Calculated properties

Au$_{2}$Ca$_{3}$In$_{9}$ [Immm] / r2SCAN meta-GGA / bare Drude plasma energy: 4.10 eV / lowest of the three principal unscreened plasma energies: 3.71 eV / energy of the lowest plasmon mode: 11.59 eV / −Re(ε)/Im(ε) at a wavelength of 633 nm: 0.32 / solar-weighted absorptance of an optically thick sample: 33 % / T$_{vis}$ of a 10 nm film: 16 %
Al$_{3}$CuNi$_{2}$Sc$_{3}$ [P$\bar{6}$2m] / r2SCAN meta-GGA / bare Drude plasma energy: 4.24 eV / lowest of the three principal unscreened plasma energies: 3.24 eV / solar-weighted absorptance of an optically thick sample: 40 % / T$_{vis}$ of a 10 nm film: 20 % / ⟨ε$_{2}$^inter⟩ (800–2500 nm): 31
CuPd$_{3}$ [Imm2] / r2SCAN meta-GGA / bare Drude plasma energy: 5.35 eV / lowest of the three principal unscreened plasma energies: 5.03 eV / energy of the lowest plasmon mode: 7.65 eV / −Re(ε)/Im(ε) at a wavelength of 633 nm: 0.43 / solar-weighted absorptance of an optically thick sample: 31 % / T$_{vis}$ of a 10 nm film: 22 %
Pt4Au [R-3m] / r2SCAN meta-GGA / bare Drude plasma energy: 6.80 eV / lowest of the three principal unscreened plasma energies: 5.56 eV / −Re(ε)/Im(ε) at a wavelength of 633 nm: 0.92 / solar-weighted absorptance of an optically thick sample: 22 % / T$_{vis}$ of a 10 nm film: 19 % / spectral width of the indefinite-permittivity range: 0.00 eV
La$_{5}$RuSn$_{2}$ [Pbam] / r2SCAN meta-GGA / bare Drude plasma energy: 1.99 eV / lowest of the three principal unscreened plasma energies: 1.80 eV / energy of the lowest plasmon mode: 12.05 eV / solar-weighted absorptance of an optically thick sample: 49 % / T$_{vis}$ of a 10 nm film: 26 % / spectral width of the indefinite-permittivity range: 0.00 eV
BaCaNi$_{3}$ [P3m1] / r2SCAN+rVV10 / bare Drude plasma energy: 2.89 eV / lowest of the three principal unscreened plasma energies: 2.25 eV / energy of the lowest plasmon mode: 8.04 eV / −Re(ε)/Im(ε) at a wavelength of 633 nm: 0.30 / solar-weighted absorptance of an optically thick sample: 43 % / T$_{vis}$ of a 10 nm film: 39 %
S$_{2}$SbSc$_{4}$ [Cmcm] / r2SCAN meta-GGA / bare Drude plasma energy: 2.12 eV / lowest of the three principal unscreened plasma energies: 1.79 eV / energy of the lowest plasmon mode: 17.24 eV / solar-weighted absorptance of an optically thick sample: 50 % / T$_{vis}$ of a 10 nm film: 40 % / spectral width of the indefinite-permittivity range: 0.00 eV
Al$_{8}$Co$_{4}$Y [I4/mmm] / r2SCAN meta-GGA / bare Drude plasma energy: 3.28 eV / lowest of the three principal unscreened plasma energies: 2.63 eV / energy of the lowest plasmon mode: 17.49 eV / solar-weighted absorptance of an optically thick sample: 43 % / T$_{vis}$ of a 10 nm film: 30 % / spectral width of the indefinite-permittivity range: 0.00 eV
Ag$_{2}$BaBi$_{2}$ [P4/nmm] / r2SCAN+rVV10 / bare Drude plasma energy: 3.98 eV / lowest of the three principal unscreened plasma energies: 1.67 eV / energy of the lowest plasmon mode: 10.65 eV / solar-weighted absorptance of an optically thick sample: 50 % / T$_{vis}$ of a 10 nm film: 28 % / spectral width of the indefinite-permittivity range: 0.48 eV
MgNiIrSn [I-4m2] / r2SCAN meta-GGA / bare Drude plasma energy: 5.65 eV / lowest of the three principal unscreened plasma energies: 4.41 eV / energy of the lowest plasmon mode: 16.90 eV / −Re(ε)/Im(ε) at a wavelength of 633 nm: 0.12 / solar-weighted absorptance of an optically thick sample: 41 % / T$_{vis}$ of a 10 nm film: 30 %
Cu$_{6}$Ge$_{2}$La [P4/mmm] / r2SCAN meta-GGA / bare Drude plasma energy: 5.20 eV / lowest of the three principal unscreened plasma energies: 5.00 eV / energy of the lowest plasmon mode: 14.12 eV / −Re(ε)/Im(ε) at a wavelength of 633 nm: 0.41 / solar-weighted absorptance of an optically thick sample: 36 % / T$_{vis}$ of a 10 nm film: 29 %
SrIrGe3 [I4mm] / r2SCAN meta-GGA / bare Drude plasma energy: 4.09 eV / lowest of the three principal unscreened plasma energies: 3.74 eV / energy of the lowest plasmon mode: 16.00 eV / −Re(ε)/Im(ε) at a wavelength of 633 nm: 0.61 / solar-weighted absorptance of an optically thick sample: 41 % / T$_{vis}$ of a 10 nm film: 36 %
Mn$_{2}$O$_{6}$Sr [P$\bar{3}$1m] / r2SCAN+U / bare Drude plasma energy: 1.04 eV / lowest of the three principal unscreened plasma energies: 0.98 eV / solar-weighted absorptance of an optically thick sample: 79 % / T$_{vis}$ of a 10 nm film: 82 % / spectral width of the indefinite-permittivity range: 0.00 eV
InMg$_{2}$Sr [Cmcm] / r2SCAN meta-GGA / bare Drude plasma energy: 3.57 eV / lowest of the three principal unscreened plasma energies: 3.11 eV / energy of the lowest plasmon mode: 10.59 eV / −Re(ε)/Im(ε) at a wavelength of 633 nm: 0.32 / solar-weighted absorptance of an optically thick sample: 37 % / T$_{vis}$ of a 10 nm film: 30 %
CaRh$_{4}$Sc [F$\bar{4}$3m] / r2SCAN meta-GGA / bare Drude plasma energy: 4.66 eV / energy of the lowest plasmon mode: 9.91 eV / −Re(ε)/Im(ε) at a wavelength of 633 nm: 0.61 / solar-weighted absorptance of an optically thick sample: 31 % / T$_{vis}$ of a 10 nm film: 17 % / ⟨ε$_{2}$^inter⟩ (800–2500 nm): 55
InMg$_{2}$NbRh$_{4}$ [P4/mmm] / r2SCAN meta-GGA / bare Drude plasma energy: 3.43 eV / lowest of the three principal unscreened plasma energies: 3.14 eV / energy of the lowest plasmon mode: 14.87 eV / solar-weighted absorptance of an optically thick sample: 45 % / T$_{vis}$ of a 10 nm film: 18 % / spectral width of the indefinite-permittivity range: 0.00 eV
SnTaV [I4mm] / r2SCAN meta-GGA / bare Drude plasma energy: 3.65 eV / lowest of the three principal unscreened plasma energies: 3.54 eV / energy of the lowest plasmon mode: 18.38 eV / solar-weighted absorptance of an optically thick sample: 45 % / T$_{vis}$ of a 10 nm film: 18 % / spectral width of the indefinite-permittivity range: 0.00 eV
Au$_{2}$Cu$_{3}$Pt$_{2}$ [C2/m] / r2SCAN meta-GGA / bare Drude plasma energy: 6.01 eV / lowest of the three principal unscreened plasma energies: 5.52 eV / −Re(ε)/Im(ε) at a wavelength of 633 nm: 0.58 / solar-weighted absorptance of an optically thick sample: 32 % / T$_{vis}$ of a 10 nm film: 26 % / spectral width of the indefinite-permittivity range: 0.00 eV
Al$_{3}$Au$_{2}$Sr$_{3}$ [Cmcm] / r2SCAN meta-GGA / bare Drude plasma energy: 3.36 eV / lowest of the three principal unscreened plasma energies: 2.41 eV / energy of the lowest plasmon mode: 9.76 eV / −Re(ε)/Im(ε) at a wavelength of 633 nm: 0.40 / solar-weighted absorptance of an optically thick sample: 41 % / T$_{vis}$ of a 10 nm film: 39 %
AgLa$_{8}$Zn$_{2}$ [C2/m] / r2SCAN meta-GGA / bare Drude plasma energy: 2.40 eV / lowest of the three principal unscreened plasma energies: 2.16 eV / energy of the lowest plasmon mode: 10.60 eV / −Re(ε)/Im(ε) at a wavelength of 633 nm: 0.56 / solar-weighted absorptance of an optically thick sample: 32 % / T$_{vis}$ of a 10 nm film: 21 %
NiYZr$_{2}$ [P4mm] / r2SCAN meta-GGA / bare Drude plasma energy: 3.51 eV / lowest of the three principal unscreened plasma energies: 2.86 eV / energy of the lowest plasmon mode: 13.78 eV / −Re(ε)/Im(ε) at a wavelength of 633 nm: 0.25 / solar-weighted absorptance of an optically thick sample: 38 % / T$_{vis}$ of a 10 nm film: 24 %
Ba2Cu2Zn3 [C2/m] / r2SCAN meta-GGA / bare Drude plasma energy: 3.86 eV / lowest of the three principal unscreened plasma energies: 3.20 eV / energy of the lowest plasmon mode: 9.42 eV / −Re(ε)/Im(ε) at a wavelength of 633 nm: 0.54 / solar-weighted absorptance of an optically thick sample: 36 % / T$_{vis}$ of a 10 nm film: 32 %
Bi$_{3}$Te [Pmmn] / r2SCAN+rVV10 / bare Drude plasma energy: 9.33 eV / lowest of the three principal unscreened plasma energies: 8.78 eV / energy of the lowest plasmon mode: 5.37 eV / −Re(ε)/Im(ε) at a wavelength of 633 nm: 4.1 / solar-weighted absorptance of an optically thick sample: 8 % / T$_{vis}$ of a 10 nm film: 24 %
Y2ScZrO [P4/mmm] / r2SCAN meta-GGA / bare Drude plasma energy: 2.36 eV / lowest of the three principal unscreened plasma energies: 1.94 eV / energy of the lowest plasmon mode: 8.58 eV / −Re(ε)/Im(ε) at a wavelength of 633 nm: 0.16 / solar-weighted absorptance of an optically thick sample: 41 % / T$_{vis}$ of a 10 nm film: 27 %